When tetragonal SrEuHg₄Sn₄ in P4mm is calculated with PBEsol, the cell volume (10 atoms) is 275.6 Å³. When tetragonal Cd₂InBi in P4/mmm is calculated with PBEsol, the volume of the conventional unit cell is 100.4 Å³, the number of formula units Z is 1 and the volume per atom is 25.10 Å³. When Po2SO3 in Pn-3m is calculated with PBEsol, the unit cell volume (12 atoms) is 195.7 Å³. When Au2In2S3Se in C2 is calculated with HSE06, the unit-cell volume (16 atoms) is 419.7 Å³ and the volume per atom is 26.23 Å³. We ran r2SCAN on tetragonal Sr₂Pt₄Zn₃Si in P4̄m2 and found that its unit-cell volume is 191.8 Å³, its number of formula units Z is 1 and its volume per atom is 19.18 Å³. When cubic MnIrCoGe in F4̄3m is calculated with PET-OMat-S (machine-learned potential), the unit cell volume (16 atoms) is 212.1 Å³. When Sr2B6O11 in C2 is calculated with PBE, the unit cell volume is 437.0 Å³, the number of atoms in the cell is 38 and the volume per atom is 11.50 Å³. We ran HSE06 on monoclinic Na₂CdSiSeS₃ in Cm and found that its unit-cell volume (Z = 2) is 350.0 Å³. When HgZn7SeTe7 in Pm is calculated with PBE, the cell volume (16 atoms) is 473.9 Å³. We ran r2SCAN on tetragonal HfTiN in I4₁md and found that its unit cell volume is 170.3 Å³ and its number of atoms in the cell is 12. We ran HSE03 on tetragonal CaPdGa₂Ge in I4mm and found that its unit cell volume is 192.5 Å³ and its number of atoms in the cell is 10. We ran r2SCAN+rVV10 on rhombohedral silver orthoborate in R32 and found that its conventional cell volume (hexagonal axes, 21 atoms) is 273.4 Å³. We ran r2SCAN on rhombohedral Nb₄W₂RhCu in R3̄m and found that its unit cell volume (hexagonal axes, Z = 3) is 390.5 Å³. We ran HSE06 on tetragonal Co₃Cu in P4/mmm and found that its unit cell volume (Z = 1) is 46.91 Å³. When monoclinic Ca₄MnO₅ in C2/m is calculated with r2SCAN+U, the conventional cell volume (20 atoms) is 263.8 Å³. We ran PBEsol on rhombohedral In₆WO₁₂ in R3̄ and found that its conventional cell volume (hexagonal axes, Z = 3) is 704.6 Å³.